{"formula": "Y₅CS₅", "sg": "C2/m, no. 12", "xc": "r2SCAN", "volume of the conventional unit cell (Z = 2) [Å³]": 486.8, "volume per atom [Å³]": 22.13}